Q: What does r²SCAN+D3(BJ) give for MgHg2O3 (P1)?
A: The cell volume (Z = 2) is 167.4 Å³.

Q: What does LDA give for Nb2N3 (Pnma)?
A: The cell volume (20 atoms) is 192.6 Å³.

Q: What does PBE+rVV10L give for ZrMoN2 (R-3m)?
A: The cell volume (hexagonal axes, Z = 3) is 132.1 Å³ and the volume per atom is 11.00 Å³.

Q: What does r²SCAN give for HoCo2CuB2 (Cmmm)?
A: The cell volume is 132.4 Å³ and the number of formula units Z is 2.

Task: estimate the GGA-PBEsol result for LiAlTi2O6 (Pmm2).
Answer: cell volume 130.7 Å³ and number of atoms in the cell 10

Task: estimate the GGA-PBE result for Cs2CdS2O6 (R-3m).
Answer: cell volume (hexagonal axes) 635.2 Å³ and number of atoms in the cell 33

Q: What does optB88-vdW give for NbMoS2Se2 (P3m1)?
A: The cell volume is 124.7 Å³, the number of formula units Z is 1 and the volume per atom is 20.79 Å³.

Q: What does HSE give for AgInSe2 (P42/m)?
A: The cell volume is 305.2 Å³ and the number of atoms in the cell is 8.

Q: What does HSE give for ordered LiIn2BiSe0.5S1.5 (C2)?
A: The cell volume (24 atoms) is 671.5 Å³.

Q: What does r²SCAN+U+rVV10 give for Mn2CrSbO6 (R3)?
A: The cell volume (hexagonal axes, 30 atoms) is 337.2 Å³.

Q: What does HSE give for CaMgAu2 (P4/mmm)?
A: The cell volume is 83.84 Å³ and the number of formula units Z is 1.

Q: What does r²SCAN give for Sc3RhAl3Sn2 (P-62m)?
A: The cell volume is 175.0 Å³ and the number of formula units Z is 1.

Q: What does MACE-MPA-0 (machine-learned potential) give for TiPdGe (Pnma)?
A: The cell volume (Z = 4) is 188.6 Å³.

Q: What does GGA-PBEsol give for Hf2AlGe2 (C2/m)?
A: The cell volume is 174.1 Å³, the number of formula units Z is 2 and the volume per atom is 17.41 Å³.

Task: estimate the r²SCAN result for Li2MgCdSb2 (P-4m2).
Answer: cell volume 147.5 Å³, number of atoms in the cell 6 and volume per atom 24.59 Å³

Task: estimate the GGA-PBEsol result for YMoC2 (P63/mmc).
Answer: cell volume 97.67 Å³ and number of atoms in the cell 8